Compound	Space group	Case	Functional	Result
BaTi₆O₁₃	P-1, #2	hole carriers	HSE06+SOC	Seebeck coefficient at 600 K (doping 1e+18 per cm³) 747 μV/K; Seebeck coefficient at 600 K (doping 1e+19 per cm³) 549 μV/K; Seebeck coefficient at 600 K (doping 1e+20 per cm³) 352 μV/K; Seebeck coefficient at 600 K (doping 1e+21 per cm³) 170 μV/K
La2Ag2In3	Cmcm	-	r2SCAN	interband ε2 (3 eV) 7.7; interband ε2 (5 eV) 7.5
ScIrGe	Pnma, #62	-	HSE06+SOC	undoped Seebeck coefficient (c, 300 K) 86 μV/K; undoped Seebeck coefficient (c, 600 K) 121 μV/K; undoped Seebeck coefficient (c, 900 K) 122 μV/K
Sc₈NiAu₂	C2/m, #12	-	r2SCAN	plasma frequency 1.05 eV; rms Fermi velocity 1.46 ×10⁵ m/s; resistivity times mean free path 71.8 ×10⁻¹⁶ Ω m²; lowest plasma frequency 0.90 eV; highest plasma frequency 1.13 eV; resistivity times mean free path along best axis 65.6 ×10⁻¹⁶ Ω m²